DFT results

crystal	symmetry	case	theory	remark	result
cubic ordered Mg0.25Zn0.75Se	P-43m, cubic	-	WC	-	atomic volume 24.0 Å³/atom
Cmcm DyCl3(010)/F-43m CdS(110) junction	-	-	r2SCAN+rVV10 with HSE06 band edges	4f levels left out	valence band discontinuity ΔE_v (positive if higher in DyCl3) -1.96 eV; conduction band discontinuity ΔE_c (positive if higher in DyCl3) 0.716 eV
tetragonal strontium trisulfide (SrS3)	P-421m, tetragonal	Br atom occupying a S lattice site (Br(S)), lattice site 4e (0.18, 0.68, 0.47), growth environment where the defect forms most readily	r2SCAN with HSE06 band edges	-	formation energy at the VBM for charge state +1 0.52 eV; formation energy at the VBM for charge state 0 1.29 eV; formation energy at the VBM for charge state -1 2.69 eV
tetragonal CaRuPtGe2	I-4m2, tetragonal	-	r²SCAN	-	main component V_zz of the EFG tensor at Ca -1.95 ×10²¹ V/m²; EFG asymmetry parameter η at the Ca site 0.00; Ca NQCC (absolute value) 1.93 MHz; highest NQR transition frequency for Ca 0.413 MHz; EFG asymmetry parameter η at the Ru site 0.00
monoclinic Sc2Fe2C3	C2/m, monoclinic	-	r²SCAN	-	Sc 3d partial density of states at the Fermi level per eV per Sc atom 0.35; Fe 3d partial density of states at the Fermi level per eV per Fe atom 0.54; C 2p partial density of states at the Fermi level per eV per C atom 0.14
orthorhombic CrAu14Sb	Amm2, orthorhombic	-	r²SCAN	-	NN Au–Au separation 2.86 angstrom; first-neighbor distance r(Cr–Sb) 2.90 angstrom
Mg2Pt9Sb	P4/mmm	-	r²SCAN	-	Pt 5d partial density of states at the Fermi level per eV per Pt atom 0.72; Sb 5s partial density of states at the Fermi level per eV per Sb atom 0.015; Sb 5p partial density of states at the Fermi level per eV per Sb atom 0.14
orthorhombic YWB4	Pbam, orthorhombic	n-type conduction	HSE06 with spin–orbit coupling	-	max. power factor/τ (T = 300 K) 23 ×10¹⁰ W/(m K² s); max. power factor/τ (T = 600 K) 52 ×10¹⁰ W/(m K² s); max. power factor/τ (T = 900 K) 77 ×10¹⁰ W/(m K² s)
Pt5B2	C2/c	-	r²SCAN	-	density of states at the Fermi energy including spin-orbit interaction 0.39 per eV per atom; cohesive energy including spin-orbit coupling 5.63 eV atom⁻¹
BaNi3Si2	C2/m	-	r²SCAN	-	compression modulus 67 GPa
monoclinic AgCdBi	C2/m, monoclinic	lattice parameters set to AgZnBi values	HSE06	-	min. optical phonon freq. at Γ (imag. as negative) 22.78 1/cm
trigonal Sc2In3Ga3N8	P3m1, trigonal	neutral In vacancy (V(In)) (site 3 of 3), 48-atom supercell	r²SCAN	-	total spin moment per cell 3 μ_B; largest local spin magnetic moment μ_spin 0.703 μ_B